{"formula": "Cu3AlS4", "sg": "#121", "case": "+2.25% uniaxial deformation along [001]", "xc": "DFT-r2SCAN", "mean transverse strain [%]": -0.930}
{"formula": "Ba3Ta2CrO9", "sg": "#164", "case": "-2% uniaxial deformation along [0001]", "xc": "DFT-r2SCAN", "mean transverse strain [%]": 0.513}
{"formula": "tetragonal CaTiO3", "sg": "I4/mcm", "case": "-1.5% uniaxial strain along [110]", "xc": "DFT-HSE06", "mean transverse strain [%]": 0.300}
{"formula": "WGe2", "sg": "I4/mmm", "case": "-0.5% uniaxial strain along [110]", "xc": "DFT-r2SCAN", "mean transverse strain [%]": 0.073}
{"formula": "Bi3SbSe2Te4", "sg": "#160", "case": "+0.75% uniaxial deformation along [1-100]", "xc": "r2SCAN+D3(BJ)", "mean transverse strain [%]": -0.266}
{"formula": "calcium zinc oxysulfide (CaZnOS)", "sg": "#186", "case": "-1.5% uniaxial deformation along [11-20]", "xc": "DFT-r2SCAN", "mean transverse strain [%]": 0.467}
{"formula": "Li5HCl4", "sg": "#139", "case": "+2% uniaxial deformation along [110]", "xc": "DFT-HSE06", "mean transverse strain [%]": -0.586}